Computed values

compound	symmetry	functional	result
MnCr2Ti3P6O24	P1	r²SCAN+U	minimum phosphorus–oxygen bond distance d_min 1.48 Å; minimum titanium–oxygen bond distance d_min 1.86 Å; minimum manganese–oxygen bond distance d_min 2.03 Å; minimum chromium–oxygen bond distance d_min 2.07 Å
C6H12N6O9Pb	P-1	r²SCAN+rVV10	minimum nitrogen–hydrogen bond distance d_min 1.01 Å; minimum carbon–hydrogen bond distance d_min 1.09 Å; minimum oxygen–nitrogen bond distance d_min 1.24 Å; minimum carbon–oxygen bond distance d_min 1.25 Å; minimum carbon–nitrogen bond distance d_min 1.32 Å; minimum lead–oxygen bond distance d_min 2.49 Å
C5H5AgClN3O3	P2_12_12	r²SCAN+rVV10	minimum nitrogen–hydrogen bond distance d_min 1.02 Å; minimum carbon–hydrogen bond distance d_min 1.08 Å; minimum oxygen–nitrogen bond distance d_min 1.25 Å; minimum carbon–nitrogen bond distance d_min 1.32 Å; minimum carbon–chlorine bond distance d_min 1.73 Å; minimum silver–nitrogen bond distance d_min 2.25 Å
FeMg2Na3O6	C2/m	r²SCAN+U	minimum iron–oxygen bond distance d_min 1.90 Å; minimum magnesium–oxygen bond distance d_min 2.08 Å; minimum sodium–oxygen bond distance d_min 2.30 Å